Simulation summary

rhombohedral MgSnB2O6 (R-3) by r2SCAN => total magnetic moment 0.00 μB per formula unit
CoAlBO4 (Pnma) by r2SCAN+U => total magnetic moment 0.00 μB per formula unit
CoV (Pm-3m) by LDA => total magnetic moment 1.61 μB per formula unit
hexagonal IrNi6 (P63/m) by r2SCAN => total magnetic moment 5.43 μB per formula unit